Computed values

Ir2PdSi2 (P-3m1); HSE; density of electronic states g(E) within roughly 0.2 eV on either side of the Fermi level: 0.389 states/eV per atom; polycrystalline shear modulus in the Voigt-Reuss-Hill approximation: 40.91 GPa; VRH Young's modulus: 115.4 GPa; C11: 335.9 GPa; C12: 213.1 GPa; C13: 181.6 GPa
Ti3S2Te4 (P3m1), under 4 GPa; BEEF-vdW (remark: doubtful: the average over energy may be far from the value at the Fermi level itself, and can even change the other way); density of electronic states g(E) within roughly 0.2 eV on either side of the Fermi level: 0.471 states/eV per atom
Hf2S3 (C2/m); r²SCAN; density of electronic states g(E) within roughly 0.2 eV on either side of the Fermi level: 0.404 states/eV per atom
AlLa2Si2 (Immm); r²SCAN; density of electronic states g(E) within roughly 0.2 eV on either side of the Fermi level: 0.665 states/eV per atom; intraband plasma frequency ωp (isotropic average): 3.556 eV; ρ0λ averaged over transport directions: 17.83 10⁻¹⁶ Ω m²
NiRhCaSi2 (I-4m2), uniaxial [110] strain of +2.4%; HSE; density of electronic states g(E) within roughly 0.2 eV on either side of the Fermi level: 0.454 states/eV per atom; E_strain: 2.719 meV atom⁻¹; axial stress under uniaxial loading (tensile positive): 2.032 GPa
ZnNiIrBa(11-20) surface (R3m), 6.4 Å thin film; GGA-PBEsol (remark: doubtful: the cells may differ in a second way, such as a distortion that only some of them made, so their differences needn't come from the stated change); density of electronic states g(E) within roughly 0.2 eV on either side of the Fermi level: 0.702 states/eV per atom
ZnAuY4 (P4/mmm); r²SCAN; density of electronic states g(E) within roughly 0.2 eV on either side of the Fermi level: 1.291 states/eV per atom
NiRu2Y3 (P4/mmm), +1% (110) biaxial strain; TASK; density of electronic states g(E) within roughly 0.2 eV on either side of the Fermi level: 0.397 states/eV per atom
NiPtMoTi (Pmmm), lattice fixed to that of VMoPtNi; WC; density of electronic states g(E) within roughly 0.2 eV on either side of the Fermi level: 0.741 states/eV per atom; average band velocity magnitude at EF: 4.022 10⁵ m/s; largest local spin magnetic moment μ_spin: 0.000 μ_B
ordered Sn0.375Si0.125Ge0.5 (Pmm2), under 6 GPa; vdW-DF-cx; density of electronic states g(E) within roughly 0.2 eV on either side of the Fermi level: 0.041 states/eV per atom
Ru4FeZr (F-43m); r²SCAN; density of electronic states g(E) within roughly 0.2 eV on either side of the Fermi level: 1.018 states/eV per atom; DOS spin polarization near EF: -2.95 %; largest local spin magnetic moment μ_spin: 3.418 μ_B
MoZrHfN2 (R3m); r2SCAN+SOC; density of electronic states g(E) within roughly 0.2 eV on either side of the Fermi level: 0.430 states/eV per atom
CdHf5 (P4/mmm), uniaxial [100] strain of +2%; HSE; density of electronic states g(E) within roughly 0.2 eV on either side of the Fermi level: 0.859 states/eV per atom; E_strain: 4.110 meV atom⁻¹; axial stress under uniaxial loading (tensile positive): 2.527 GPa
MgSr5 (R32); MS-B86bl (remark: doubtful: the average over energy may be far from the value at the Fermi level itself, and can even change the other way); density of electronic states g(E) within roughly 0.2 eV on either side of the Fermi level: 1.181 states/eV per atom
Ga4Cd (C2/m); HSE; density of electronic states g(E) within roughly 0.2 eV on either side of the Fermi level: 0.297 states/eV per atom
Hf3Ga3Al2 (Pmmm); r²SCAN; density of electronic states g(E) within roughly 0.2 eV on either side of the Fermi level: 0.424 states/eV per atom; polycrystalline shear modulus in the Voigt-Reuss-Hill approximation: 72.97 GPa; VRH Young's modulus: 180.2 GPa; VRH Poisson's ratio: 0.235; polycrystalline longitudinal elastic wave velocity vl: 4.733 km/s; vt (polycrystal): 2.786 km/s